First-principles data

Crystal & Space group & Theory & Result \\
\hline
CoRhAsO6 & P-31c & r²SCAN+U & distance to the convex hull 78 meV/atom; electronic DOS g(E$_F$) 0.04 per eV per atom; unrenormalised electronic heat capacity coefficient 0.90 mJ/(mol K²); calculated density 6.00 g/cm3 \\
ZrCoNiZn & F-43m, No. 216 & r2SCAN meta-GGA & distance to the convex hull 21 meV/atom; cohesive energy per atom 4.46 eV per atom; electronic DOS g(E$_F$) 0.41 per eV per atom; unrenormalised electronic heat capacity coefficient 3.84 mJ/(mol K²); calculated density 8.18 g/cm3 \\
Pd$_5$AgGe$_2$ & Immm, No. 71 & r2SCAN meta-GGA & distance to the convex hull 92 meV/atom; cohesive energy per atom 4.22 eV per atom; electronic DOS g(E$_F$) 0.34 per eV per atom; unrenormalised electronic heat capacity coefficient 6.40 mJ/(mol K²); calculated density 10.38 g/cm3 \\
LaCoIrSi$_2$ & I-4m2, No. 119 & r2SCAN meta-GGA & distance to the convex hull 3 meV/atom; cohesive energy per atom 5.91 eV per atom; electronic DOS g(E$_F$) 0.35 per eV per atom; unrenormalised electronic heat capacity coefficient 4.10 mJ/(mol K²); calculated density 8.76 g/cm3; formation energy with SOC -0.882 eV per atom \\
TiRh$_3$In$_2$ & P4/mmm, No. 123 & r2SCAN meta-GGA & distance to the convex hull 22 meV/atom; cohesive energy per atom 4.97 eV per atom; electronic DOS g(E$_F$) 0.41 per eV per atom; unrenormalised electronic heat capacity coefficient 5.76 mJ/(mol K²); calculated density 10.17 g/cm3 \\
RhPd$_{12}$Ag$_3$ & P4/mmm, No. 123 & r2SCAN meta-GGA & distance to the convex hull 27 meV/atom; cohesive energy per atom 3.95 eV per atom; electronic DOS g(E$_F$) 0.98 per eV per atom; unrenormalised electronic heat capacity coefficient 37.1 mJ/(mol K²); calculated density 11.56 g/cm3 \\
ordered Pd$_2$Sn$_{0.5}$Si$_{0.5}$ & Pnma, No. 62 & r2SCAN meta-GGA & distance to the convex hull 9 meV/atom; cohesive energy per atom 4.68 eV per atom; electronic DOS g(E$_F$) 0.20 per eV per atom; unrenormalised electronic heat capacity coefficient 1.41 mJ/(mol K²); calculated density 10.11 g/cm3; formation energy with SOC -0.619 eV per atom \\
Ra$_2$AmIrO$_6$ & Fm-3m, No. 225 & r2SCAN meta-GGA & distance to the convex hull 3 meV/atom; cohesive energy per atom 5.35 eV per atom; electronic DOS g(E$_F$) 0.22 per eV per atom; unrenormalised electronic heat capacity coefficient 5.2 mJ/(mol K²); calculated density 10.63 g/cm3; formation energy with SOC -2.462 eV per atom \\
NbPd$_2$ & Immm, No. 71 & r2SCAN meta-GGA & distance to the convex hull 0.0 meV/atom; cohesive energy per atom 5.31 eV per atom; electronic DOS g(E$_F$) 0.58 per eV per atom; unrenormalised electronic heat capacity coefficient 4.11 mJ/(mol K²); calculated density 10.87 g/cm3 \\
Ti2Pt2GaAl & P-6m2 & r2SCAN meta-GGA & distance to the convex hull 13 meV/atom; cohesive energy per atom 5.47 eV per atom; electronic DOS g(E$_F$) 0.41 per eV per atom; unrenormalised electronic heat capacity coefficient 5.82 mJ/(mol K²); calculated density 10.54 g/cm3; formation energy with SOC -0.931 eV per atom \\
Y3Ga & Immm & r2SCAN meta-GGA & distance to the convex hull 77 meV/atom; cohesive energy per atom 4.13 eV per atom; electronic DOS g(E$_F$) 0.83 per eV per atom; unrenormalised electronic heat capacity coefficient 7.80 mJ/(mol K²); calculated density 5.01 g/cm3 \\
Ba$_4$SbSe$_2$ & I4$_1$/amd, No. 141 & r²SCAN+rVV10 & distance to the convex hull 101 meV/atom; cohesive energy per atom 4.19 eV per atom; electronic DOS g(E$_F$) 0.37 per eV per atom; unrenormalised electronic heat capacity coefficient 6.09 mJ/(mol K²); calculated density 4.80 g/cm3; formation energy with SOC -1.750 eV per atom \\
MgRh$_6$Si$_4$ & P-6m2, No. 187 & r2SCAN meta-GGA & distance to the convex hull 0.0 meV/atom; cohesive energy per atom 5.67 eV per atom; electronic DOS g(E$_F$) 0.33 per eV per atom; unrenormalised electronic heat capacity coefficient 8.6 mJ/(mol K²); calculated density 8.12 g/cm3 \\
Ru$_6$PdP$_4$ & P-6m2, No. 187 & r2SCAN meta-GGA & distance to the convex hull 91 meV/atom; cohesive energy per atom 5.49 eV per atom; electronic DOS g(E$_F$) 0.65 per eV per atom; unrenormalised electronic heat capacity coefficient 16.7 mJ/(mol K²); calculated density 9.40 g/cm3 \\
CuRh5S8 & F-43m & r2SCAN meta-GGA & distance to the convex hull 40 meV/atom; cohesive energy per atom 4.47 eV per atom; electronic DOS g(E$_F$) 0.44 per eV per atom; unrenormalised electronic heat capacity coefficient 14.6 mJ/(mol K²); calculated density 5.84 g/cm3 \\
Co$_3$Pt & P4/mmm, No. 123 & r2SCAN meta-GGA & distance to the convex hull 89 meV/atom; cohesive energy per atom 4.99 eV per atom; electronic DOS g(E$_F$) 0.75 per eV per atom; unrenormalised electronic heat capacity coefficient 7.08 mJ/(mol K²); calculated density 12.71 g/cm3; formation energy with SOC -0.024 eV per atom \\